Crystal  Space group  Theory  Result
PdFeNb₂  P4/mmm  GGA-PBEsol  unit cell volume 58.90 Å³; number of atoms in the cell 4; volume per atom 14.73 Å³
SnZnS2  Pm  rev-vdW-DF2  unit-cell volume 99.16 Å³; number of formula units Z 1; volume per atom 24.79 Å³